First-principles data

[MACE-MPA-0 (machine-learned potential)] Sr2HfPbO6 (space group Pmm2): unit-cell volume = 150.8 Å³, number of atoms in the cell = 10, volume per atom = 15.08 Å³
[r²SCAN+rVV10] K2Te7 (space group R-3): cell volume V (hexagonal axes) = 943.1 Å³, number of atoms in the cell = 27
[r2SCAN] SrLa5Al5MoO18 (space group P4mm): conventional cell volume (Z = 1) = 336.6 Å³
[r²SCAN+rVV10] CrNbRuSe6 (space group Cm): volume of the unit cell = 364.0 Å³, number of formula units Z = 2, volume per atom = 20.22 Å³
[MACE-MPA-0 (machine-learned potential)] YTaO4 (space group P-4m2): volume of the conventional unit cell = 70.08 Å³, number of atoms in the cell = 6
[r2SCAN] Y2AgS (space group Cmcm): unit cell volume (Z = 4) = 369.3 Å³, volume per atom = 23.08 Å³
[r²SCAN+rVV10] Mg5GeBr12 (space group C2/m): cell volume V (36 atoms) = 972.4 Å³
[CHGNet 0.3.0 (machine-learned potential)] SiGe (space group Fm-3m): unit-cell volume = 140.0 Å³, number of formula units Z = 4
[r2SCAN] La2PtGa2 (space group C2/m): unit-cell volume (Z = 4) = 502.0 Å³, volume per atom = 25.10 Å³
[Tersoff (force field)] SiO2 (space group Cc): volume of the unit cell = 379.4 Å³, number of formula units Z = 8, volume per atom = 15.81 Å³
[r2SCAN] TiCoNiSi (space group F-43m): unit cell volume = 189.1 Å³, number of atoms in the cell = 16, volume per atom = 11.82 Å³
[LDA] Nb2MoCu (space group P4/mmm): volume of the unit cell (Z = 1) = 60.43 Å³
[SevenNet-l3i5 (machine-learned potential)] HfTa3CN3 (space group Amm2): cell volume (Z = 2) = 179.4 Å³, volume per atom = 11.21 Å³
[PBEsol] In4GaAs2Sb3 (space group Cm): cell volume V = 615.0 Å³, number of formula units Z = 2
[r²SCAN+rVV10] RbK3Th2Te6 (space group C2/m): unit-cell volume = 948.0 Å³, number of formula units Z = 2
[PBEsol] Ga3PAs2 (space group Imm2): unit cell volume (12 atoms) = 261.1 Å³
[r2SCAN] Cu4Co8Sn3Si (space group R-3m) (remark: doubtful): unit cell volume (hexagonal axes) = 596.2 Å³, number of atoms in the cell = 48
[PET-MAD-S 1.6 (machine-learned potential)] bromide of Millon's base (Hg2NBr): conventional cell volume = 434.9 Å³, number of formula units Z = 4
[HISS] RbLiTeF6 (space group P312): cell volume V (9 atoms) = 162.6 Å³, volume per atom = 18.07 Å³
[PBEsol] MoRh (space group Cmmm): cell volume V = 115.4 Å³, number of formula units Z = 4
[LDA] rock-salt zirconium carbide (space group Fm-3m): volume of the unit cell = 99.49 Å³, number of atoms in the cell = 8
[MACE-MPA-0 (machine-learned potential)] NiRh2Sn (space group Fm-3m): cell volume (16 atoms) = 235.8 Å³, volume per atom = 14.74 Å³
[SevenNet-l3i5 (machine-learned potential)] NaCl-type scandium monocarbide: unit cell volume (8 atoms) = 102.6 Å³
[r2SCAN] Hf3Co (space group Cmcm): unit cell volume (Z = 4) = 306.9 Å³